Cr2LaP2 (I4/mmm) by DFT-r2SCAN -> unscreened plasma energy of free electrons 2.66 eV, least unscreened plasma energy over polarisations 1.49 eV, lowest plasmon 16.31 eV, sunlight absorbed by an opaque piece 52 %, daylight through a 10 nm film 28 %, width of hyperbolic range 0.00 eV
InY6Si2Te3 (C2/m) by r2SCAN+rVV10 -> unscreened plasma energy of free electrons 2.02 eV, least unscreened plasma energy over polarisations 1.50 eV, lowest plasmon 14.75 eV, sunlight absorbed by an opaque piece 59 %, daylight through a 10 nm film 45 %, width of hyperbolic range 0.00 eV
CaThRh4 (F-43m) by DFT-r2SCAN -> unscreened plasma energy of free electrons 2.97 eV, lowest plasmon 10.10 eV, plasmonic quality −ε1/ε2 at 633 nm 0.56, sunlight absorbed by an opaque piece 36 %, daylight through a 10 nm film 25 %, mean interband ε2 from 800 to 2500 nm 62
ZnMgCa2 (Cmcm) by DFT-r2SCAN -> unscreened plasma energy of free electrons 4.19 eV, least unscreened plasma energy over polarisations 3.23 eV, lowest plasmon 10.50 eV, plasmonic quality −ε1/ε2 at 633 nm 1.5, sunlight absorbed by an opaque piece 25 %, daylight through a 10 nm film 46 %
Au2LaBa (P21/m) by DFT-r2SCAN -> unscreened plasma energy of free electrons 2.89 eV, least unscreened plasma energy over polarisations 2.64 eV, lowest plasmon 10.43 eV, plasmonic quality −ε1/ε2 at 633 nm 0.51, sunlight absorbed by an opaque piece 43 %, daylight through a 10 nm film 45 %
Ga2Zr3 (P4/mbm) by DFT-r2SCAN -> unscreened plasma energy of free electrons 2.30 eV, least unscreened plasma energy over polarisations 2.08 eV, lowest plasmon 16.07 eV, sunlight absorbed by an opaque piece 46 %, daylight through a 10 nm film 36 %, width of hyperbolic range 0.00 eV
PtRh3Y2Ge4 (P-4m2) by DFT-r2SCAN -> unscreened plasma energy of free electrons 4.03 eV, least unscreened plasma energy over polarisations 2.38 eV, lowest plasmon 17.53 eV, plasmonic quality −ε1/ε2 at 633 nm 0.32, sunlight absorbed by an opaque piece 42 %, daylight through a 10 nm film 37 %
Zn16MgSc2 (R3m) by DFT-r2SCAN -> unscreened plasma energy of free electrons 4.14 eV, least unscreened plasma energy over polarisations 4.07 eV, lowest plasmon 12.69 eV, sunlight absorbed by an opaque piece 36 %, daylight through a 10 nm film 14 %, width of hyperbolic range 0.00 eV
Al7Au3Lu (R-3c) by DFT-r2SCAN -> unscreened plasma energy of free electrons 3.59 eV, least unscreened plasma energy over polarisations 2.41 eV, lowest plasmon 15.79 eV, sunlight absorbed by an opaque piece 43 %, daylight through a 10 nm film 14 %, width of hyperbolic range 0.00 eV
Zn5WHf6 (Cmmm) by DFT-r2SCAN -> unscreened plasma energy of free electrons 2.59 eV, least unscreened plasma energy over polarisations 2.10 eV, lowest plasmon 16.73 eV, sunlight absorbed by an opaque piece 47 %, daylight through a 10 nm film 19 %, width of hyperbolic range 0.00 eV
Cu2Si (Cmcm) by DFT-r2SCAN -> unscreened plasma energy of free electrons 5.56 eV, least unscreened plasma energy over polarisations 4.25 eV, lowest plasmon 18.05 eV, plasmonic quality −ε1/ε2 at 633 nm 0.33, sunlight absorbed by an opaque piece 32 %, daylight through a 10 nm film 19 %
Al2ZnCu4Ti (P4/mmm) by DFT-r2SCAN -> unscreened plasma energy of free electrons 4.89 eV, least unscreened plasma energy over polarisations 4.21 eV, lowest plasmon 15.26 eV, plasmonic quality −ε1/ε2 at 633 nm 0.14, sunlight absorbed by an opaque piece 40 %, daylight through a 10 nm film 23 %
V2CrNi9 (P4/mmm) by DFT-r2SCAN -> unscreened plasma energy of free electrons 2.68 eV, least unscreened plasma energy over polarisations 2.07 eV, lowest plasmon 10.94 eV, plasmonic quality −ε1/ε2 at 633 nm 0.05, sunlight absorbed by an opaque piece 33 %, daylight through a 10 nm film 10 %
Ni4Ca2Ge3P (P-4m2) by DFT-r2SCAN -> unscreened plasma energy of free electrons 4.57 eV, least unscreened plasma energy over polarisations 2.35 eV, lowest plasmon 16.24 eV, plasmonic quality −ε1/ε2 at 633 nm 0.59, sunlight absorbed by an opaque piece 38 %, daylight through a 10 nm film 41 %
Ag3TeS4 (I-42m) by r2SCAN+rVV10 -> unscreened plasma energy of free electrons 1.86 eV, least unscreened plasma energy over polarisations 1.26 eV, lowest plasmon 14.73 eV, sunlight absorbed by an opaque piece 69 %, daylight through a 10 nm film 43 %, width of hyperbolic range 0.00 eV
AuMg7 (Fm-3m) by DFT-r2SCAN -> unscreened plasma energy of free electrons 7.23 eV, lowest plasmon 11.20 eV, plasmonic quality −ε1/ε2 at 633 nm 2.4, sunlight absorbed by an opaque piece 13 %, daylight through a 10 nm film 24 %, mean interband ε2 from 800 to 2500 nm 55